DFT results

Formula; Symmetry; Method; Remark; Result
monoclinic Ni2FeTe4; C2/m; rev-vdW-DF2; -; "volume of the conventional unit cell 278.1 Å³; number of atoms in the cell 14; volume per atom 19.86 Å³"
fcc Ir; Fm-3m; PBEsol; -; "volume of the conventional unit cell 56.32 Å³; number of atoms in the cell 4"
rhombohedral MoNiMn2O6; R3; SevenNet-0 (machine-learned potential); doubtful: it relaxed to a cell whose proportions differ from the given one's by over 8%; "volume of the conventional unit cell (hexagonal axes) 341.8 Å³; number of atoms in the cell 30; volume per atom 11.39 Å³"
cubic SnRuCo2; Fm-3m; r2SCAN; -; "volume of the conventional unit cell 223.4 Å³; number of atoms in the cell 16"
monoclinic VZr2N3; C2/m; HISS; -; "volume of the conventional unit cell 135.5 Å³; number of formula units Z 2; volume per atom 11.29 Å³"
trigonal GaCoSrO6; P-31c; PBEsol; -; "volume of the conventional unit cell 230.5 Å³; number of formula units Z 2"
MAX-phase GaTa2C; -; r2SCAN; -; "volume of the conventional unit cell 113.6 Å³; number of formula units Z 2"
orthorhombic MoTi2NbB4; Amm2; PET-MAD-S 1.6 (machine-learned potential); -; "volume of the conventional unit cell 170.7 Å³; number of formula units Z 2; volume per atom 10.67 Å³"
NaHF2; R-3m; r2SCAN; -; "volume of the conventional unit cell (hexagonal axes) 139.4 Å³; number of formula units Z 3"
monoclinic Ta3Y2Ge4; P21/c; r2SCAN; -; "volume of the conventional unit cell 335.0 Å³; number of formula units Z 2; volume per atom 18.61 Å³"
tetragonal Mn2Rb3Br7; I4/mmm; r2SCAN; -; "volume of the conventional unit cell 790.3 Å³; number of formula units Z 2; volume per atom 32.93 Å³"
monoclinic Pb6SSe5; C2/m; PET-OMat-S (machine-learned potential); -; "volume of the conventional unit cell 708.8 Å³; number of atoms in the cell 24"
Ti2Si3C5; I-4m2; PBEsol; -; volume of the conventional unit cell (Z = 2) 226.7 Å³
hexagonal GaIr; P63/mmc; PBEsol; -; volume of the conventional unit cell (Z = 2) 63.25 Å³
tetragonal BiRbFr2H2F4; I4/mmm; SCAN+rVV10; -; volume of the conventional unit cell (20 atoms) 461.8 Å³
orthorhombic HgTlCl3; Pnma; r2SCAN+rVV10; -; "volume of the conventional unit cell 536.0 Å³; number of atoms in the cell 20"
orthorhombic ZrHf2N; Cmmm; SevenNet-l3i5 (machine-learned potential); -; "volume of the conventional unit cell (8 atoms) 142.5 Å³; volume per atom 17.81 Å³"
Lu2NO; R-3m; SevenNet-l3i5 (machine-learned potential); -; volume of the conventional unit cell (hexagonal axes, Z = 3) 155.4 Å³
ScNiAl2; Cmcm; r2SCAN; -; "volume of the conventional unit cell 252.3 Å³; number of atoms in the cell 16"
cubic Na3SbSe4; I-43m; r2SCAN; -; volume of the conventional unit cell (16 atoms) 421.4 Å³
CdZnGe2Sb4; I-4; r2SCAN; -; "volume of the conventional unit cell 480.2 Å³; number of formula units Z 2; volume per atom 30.01 Å³"
trigonal TaSi5C6; P3m1; MS-B86bl; -; "volume of the conventional unit cell 133.2 Å³; number of atoms in the cell 12"
cubic Hg2LaMg; Fm-3m; PET-MAD-S 1.6 (machine-learned potential); -; "volume of the conventional unit cell (Z = 4) 401.4 Å³; volume per atom 25.09 Å³"
trigonal BiSI; P3m1; PET-OMat-S+D3(BJ) (machine-learned potential); -; "volume of the conventional unit cell (3 atoms) 95.52 Å³; volume per atom 31.84 Å³"